{"formula": "tetragonal AlZn2", "sg": "I4/mmm", "xc": "r²SCAN", "energy above hull [meV/atom]": 39, "cohesive energy [eV/atom]": 2.14, "states at Fermi level [per eV per atom]": 0.28, "unenhanced Sommerfeld coefficient [mJ/(mol K²)]": 1.95, "density [g/cm³]": 5.81}
{"formula": "orthorhombic Al6PtRh5", "sg": "Cmmm", "xc": "r²SCAN", "energy above hull [meV/atom]": 32, "cohesive energy [eV/atom]": 5.66, "states at Fermi level [per eV per atom]": 0.29, "unenhanced Sommerfeld coefficient [mJ/(mol K²)]": 8.3, "density [g/cm³]": 8.99, "formation energy with spin-orbit coupling [eV/atom]": -1.117}
{"formula": "orthorhombic CuCa2", "sg": "Pnma", "xc": "r²SCAN", "energy above hull [meV/atom]": 70, "cohesive energy [eV/atom]": 2.70, "states at Fermi level [per eV per atom]": 0.71, "unenhanced Sommerfeld coefficient [mJ/(mol K²)]": 4.98, "density [g/cm³]": 2.82}
{"formula": "hexagonal Au2Ca2AsP", "sg": "P-6m2", "xc": "r²SCAN", "energy above hull [meV/atom]": 9, "cohesive energy [eV/atom]": 3.87, "states at Fermi level [per eV per atom]": 0.03, "unenhanced Sommerfeld coefficient [mJ/(mol K²)]": 0.42, "density [g/cm³]": 7.43, "formation energy with spin-orbit coupling [eV/atom]": -1.005}
{"formula": "trigonal Al2Pd2ZrMg", "sg": "P-3m1", "xc": "r²SCAN", "energy above hull [meV/atom]": 109, "cohesive energy [eV/atom]": 4.47, "states at Fermi level [per eV per atom]": 0.55, "unenhanced Sommerfeld coefficient [mJ/(mol K²)]": 7.86, "density [g/cm³]": 6.27}
{"formula": "hexagonal V2Ti", "sg": "P6_3/mmc", "xc": "r²SCAN", "energy above hull [meV/atom]": 95, "cohesive energy [eV/atom]": 4.60, "states at Fermi level [per eV per atom]": 1.42, "unenhanced Sommerfeld coefficient [mJ/(mol K²)]": 10.02, "density [g/cm³]": 5.56}
{"formula": "orthorhombic RuYLa2", "sg": "Cmcm", "xc": "r²SCAN", "energy above hull [meV/atom]": 89, "cohesive energy [eV/atom]": 4.76, "states at Fermi level [per eV per atom]": 0.73, "unenhanced Sommerfeld coefficient [mJ/(mol K²)]": 6.92, "density [g/cm³]": 6.56}
{"formula": "hexagonal NbSnTe2", "sg": "P-6m2", "xc": "r2SCAN+rVV10", "energy above hull [meV/atom]": 115, "cohesive energy [eV/atom]": 4.15, "states at Fermi level [per eV per atom]": 0.58, "unenhanced Sommerfeld coefficient [mJ/(mol K²)]": 5.44, "density [g/cm³]": 6.88, "formation energy with spin-orbit coupling [eV/atom]": -0.332}
{"formula": "orthorhombic Al4IrFe3", "sg": "Pmmm", "xc": "r²SCAN", "energy above hull [meV/atom]": 88, "cohesive energy [eV/atom]": 4.83, "states at Fermi level [per eV per atom]": 0.52, "unenhanced Sommerfeld coefficient [mJ/(mol K²)]": 9.76, "density [g/cm³]": 7.58, "formation energy with spin-orbit coupling [eV/atom]": -0.390}
{"formula": "hexagonal Th2BaP3", "sg": "P6_3/mmc", "xc": "r2SCAN+rVV10", "energy above hull [meV/atom]": 4, "cohesive energy [eV/atom]": 5.89, "states at Fermi level [per eV per atom]": 0.32, "unenhanced Sommerfeld coefficient [mJ/(mol K²)]": 4.50, "density [g/cm³]": 6.90, "formation energy with spin-orbit coupling [eV/atom]": -1.632}
{"formula": "RbAmSe4", "sg": "P4/nbm", "xc": "r2SCAN+rVV10", "energy above hull [meV/atom]": 0.0, "cohesive energy [eV/atom]": 3.59, "states at Fermi level [per eV per atom]": 0.35, "unenhanced Sommerfeld coefficient [mJ/(mol K²)]": 4.98, "density [g/cm³]": 6.27, "formation energy with spin-orbit coupling [eV/atom]": -1.224}
{"formula": "tetragonal Ti5B2P", "sg": "I4/mcm", "xc": "r²SCAN", "energy above hull [meV/atom]": 54, "cohesive energy [eV/atom]": 5.75, "states at Fermi level [per eV per atom]": 0.67, "unenhanced Sommerfeld coefficient [mJ/(mol K²)]": 12.64, "density [g/cm³]": 4.68}